crystal; space group; theory; result
cubic ordered Mg1.75Zn0.25Sn; P-43m; PBEsol+D3(BJ); volume 24.1 Å³/atom
orthorhombic As3CsMgZn3; Pmm2; DFT (PBEsol); lowest optical phonon at the zone centre (negative if imaginary) 33.33 cm⁻¹